Calculated properties

crystal & space group & system & theory & result \\
\hline
AlTi2W & P42/mmc & - & PBEsol & lowest optical-branch frequency at the BZ center (negative for an imaginary mode) 58.87 cm^-1 \\
ZnLaPO & R-3m & under uniaxial strain of -3% in the [11-20] direction & PBEsol & lowest optical-branch frequency at the BZ center (negative for an imaginary mode) 70.61 cm^-1 \\
BeLi2GeSe4 & I-4 & - & PBEsol & lowest optical-branch frequency at the BZ center (negative for an imaginary mode) 70.41 cm^-1; ε_∞ (isotropic average) 6.253; mean long-wavelength refractive index 2.501; birefringence Δn (n_e − n_o) 0.110 \\
Cd3Mg2S3Te2 & R3m & under uniaxial strain of +1.6% in the [11-20] direction & PET-OMat-S+D3(BJ) (machine-learned potential) & lowest optical-branch frequency at the BZ center (negative for an imaginary mode) 21.10 cm^-1 \\